derived from VASP (r²SCAN) and from the RPA on formation and cohesion (on r²SCAN's orbitals) predicts that Ti₆PdHg [Pm-3] has a shift in formation energy E_f on going from DFT to RPA of 0.028 eV/atom.

derived from our DFT code (r²SCAN) and from the RPA on formation and cohesion (on r²SCAN's orbitals) gives Al₂S₃ (dialuminum trisulfide) [Pnma] a shift in formation energy E_f on going from DFT to RPA of -0.10 eV/atom.